DFT results

HfZr2Al4C6 (R-3m); DFT-r2SCAN; rigidity modulus: 146 GPa; E: 352 GPa; Poisson's ratio σ: 0.21; density: 5.72 g/cm³; incompressibility K: 201 GPa; universal anisotropy index A^U: 0.03
FeRh11Bi36 (#147); r2SCAN+rVV10; rigidity modulus: 41 GPa; E: 105 GPa
Ca3Pr2Pb4 (#14); DFT-r2SCAN; rigidity modulus: 29 GPa; E: 72 GPa
monoclinic Co3Se4; r2SCAN+rVV10; rigidity modulus: 53 GPa; E: 132 GPa
BaAsF5 (#2); DFT-r2SCAN; rigidity modulus: 16.2 GPa; E: 41.8 GPa; Poisson's ratio σ: 0.29; density: 4.58 g/cm³; incompressibility K: 31.9 GPa; universal anisotropy index A^U: 0.85
MgPt5As (#123); DFT-r2SCAN; rigidity modulus: 78.1 GPa; E: 208 GPa; Poisson's ratio σ: 0.33; density: 16.1 g/cm³; incompressibility K: 202 GPa; universal anisotropy index A^U: 0.29
TlInSe2 (#194); r2SCAN+rVV10; rigidity modulus: 23 GPa; E: 59 GPa
Ca3ZnO (#221); DFT-r2SCAN; rigidity modulus: 31 GPa; E: 77 GPa
GeSi7 (P-43m); DFT-r2SCAN; rigidity modulus: 67 GPa; E: 163 GPa
LaSn2 (#65); DFT-r2SCAN; rigidity modulus: 28 GPa; E: 70 GPa
Ni2InGe (#11); DFT-r2SCAN; rigidity modulus: 48.9 GPa; E: 130 GPa; Poisson's ratio σ: 0.33; density: 8.35 g/cm³; incompressibility K: 122 GPa; universal anisotropy index A^U: 0.74
CsRb2In6 (#123); DFT-r2SCAN; rigidity modulus: 8 GPa; E: 20 GPa
V2P (#58), ISPIN = 1; DFT-r2SCAN; rigidity modulus: 120 GPa; E: 303 GPa
YAg3Sc2S6 (#12); DFT-r2SCAN; rigidity modulus: 19.8 GPa; E: 51.8 GPa; Poisson's ratio σ: 0.31; density: 4.45 g/cm³; incompressibility K: 28.0 GPa; universal anisotropy index A^U: 6.5
V5W2Cr2 (P-1); DFT-r2SCAN; rigidity modulus: 74.0 GPa; E: 194 GPa; Poisson's ratio σ: 0.31; density: 9.79 g/cm³; incompressibility K: 168 GPa; universal anisotropy index A^U: 0.59
Mg5Rh4Ga2 (#2); DFT-r2SCAN; rigidity modulus: 43.9 GPa; E: 116 GPa; Poisson's ratio σ: 0.32; density: 6.31 g/cm³; incompressibility K: 108 GPa; universal anisotropy index A^U: 2.4
Sr2LaGa4 (Immm); DFT-r2SCAN; rigidity modulus: 29.4 GPa; E: 71.4 GPa; Poisson's ratio σ: 0.22; density: 5.04 g/cm³; incompressibility K: 41.3 GPa; universal anisotropy index A^U: 0.63
La3Mg3Pd2Au (#189); DFT-r2SCAN; rigidity modulus: 23.1 GPa; E: 61.6 GPa; Poisson's ratio σ: 0.34; density: 6.80 g/cm³; incompressibility K: 62.7 GPa; universal anisotropy index A^U: 0.26
Co2Rh (C2/m); DFT-r2SCAN; rigidity modulus: 86.0 GPa; E: 227 GPa; Poisson's ratio σ: 0.32; density: 10.1 g/cm³; incompressibility K: 207 GPa; universal anisotropy index A^U: 1.4
HfRhGa5 (P4/mmm); DFT-r2SCAN; rigidity modulus: 49.9 GPa; E: 132 GPa; Poisson's ratio σ: 0.32; density: 8.97 g/cm³; incompressibility K: 120 GPa; universal anisotropy index A^U: 0.33
ordered NbAs0.5P0.5 (#31); DFT-r2SCAN; rigidity modulus: 72.3 GPa; E: 187 GPa
Tl2TiF6 (#164); DFT-r2SCAN; rigidity modulus: 11.3 GPa; E: 30.5 GPa; Poisson's ratio σ: 0.35; density: 6.53 g/cm³; incompressibility K: 34.2 GPa; universal anisotropy index A^U: 0.41
orthorhombic WP; DFT-r2SCAN; rigidity modulus: 129 GPa; E: 326 GPa; Poisson's ratio σ: 0.26; density: 12.3 g/cm³; incompressibility K: 223 GPa; universal anisotropy index A^U: 0.41 [lab value: density = 12.365 g/cm³ (X-ray)]
Co5B2P (#140); DFT-r2SCAN; rigidity modulus: 90 GPa
UNiAs2 (P4/nmm); DFT-r2SCAN; rigidity modulus: 43 GPa
SrZn3In (I4mm); DFT-r2SCAN; rigidity modulus: 21.1 GPa; E: 55.8 GPa; Poisson's ratio σ: 0.32; density: 6.01 g/cm³; incompressibility K: 52.8 GPa; universal anisotropy index A^U: 0.63
PaTiTc2 (#225); DFT-r2SCAN; rigidity modulus: 52 GPa; E: 141 GPa
InGaGe2Te (#74); r2SCAN+rVV10; rigidity modulus: 27 GPa; E: 69 GPa
YAl3O6 (#15); DFT-r2SCAN; rigidity modulus: 90 GPa; E: 230 GPa
SrIrZn3 (P4/nmm); DFT-r2SCAN; rigidity modulus: 24.9 GPa; E: 66.5 GPa; Poisson's ratio σ: 0.34; density: 7.63 g/cm³; incompressibility K: 63.2 GPa; universal anisotropy index A^U: 2.9
ordered Hf2In0.5Ga0.5N (#187); DFT-r2SCAN; rigidity modulus: 105 GPa; E: 261 GPa; Poisson's ratio σ: 0.24; density: 12 g/cm³; incompressibility K: 164 GPa; universal anisotropy index A^U: 0.07
B2 HfCo (#221); DFT-r2SCAN; rigidity modulus: 85 GPa; E: 216 GPa